With DFT (r2SCAN), we obtain for Pt4PbAs4P2 [Cc] a formation energy of -0.58 eV atom⁻¹.

Calculations on triclinic CsCoCl4 [P-1] with r2SCAN+rVV10 yield a volume per atom of 25.3 Å³ per atom.

With r2SCAN+rVV10, we obtain for rhombohedral germanium telluride a κ-weighted median phonon MFP (r2SCAN, BTE, 300 K) of 13.9 nm, a mean κ_lat at room temperature with no phonon–isotope scattering (r2SCAN phonon BTE) of 4.10 W/m·K, a four-phonon scattering rate of heat-carrying phonons normalized to their total rate at room temperature (Boltzmann equation, r2SCAN functional) of 15 % and a phonon thermal conductivity κph in the direction where it is highest, from the Boltzmann equation with r2SCAN at room temperature of 4.61 W/m·K.

In experiments on Zr3AlC2 (P63/mmc), the density is 5.77 g/cm³ (theoretical density from lattice parameters). With DFT (r2SCAN), we obtain for Zr3AlC2 MAX phase a ρ_calc of 5.61 g/cm^3, a decomposition energy (negative if stable) of 18 meV/atom, a cohesive energy of 6.84 eV atom⁻¹ and a density of states at the Fermi level of 0.26 per eV per atom.

Calculations on CsMn2Cl6 [Fd-3m] with DFT (PBE) yield a volume per atom of 29.3 Å³ per atom.

Calculations on trigonal CaMn2Sb2 [P-3m1] (start: HSE06) with spin-polarised G0W0 from HSE06 yield an onset of empty d states above EC in HSE06-based G0W0 of 0.00 eV.

With EAM (force field), we obtain for tetragonal AgCuAl2 [P4/mmm] (remark: doubtful: it relaxed to a cell whose proportions differ from the given one's by over 8%) a K0 of 121 GPa.

With DFT (r2SCAN), we obtain for tetragonal cadmium cyanamide [I-4m2] a conduction-band density of states effective mass of 0.70 m_e, a minimum directional electron effective mass of 0.70 m_e, a m*e along the heaviest axis of 0.71 m_e, a vertical energy gap from the conduction band edge to the next band up of 4.17 eV, a DOS effective mass md* for holes of 2.45 m_e and an effective hole mass mh* along the direction of smallest mass of 0.61 m_e.